Simulation summary

* Sb3AsS6 (Pmn21): r²SCAN+rVV10 M_tot per f.u. 0.00 μB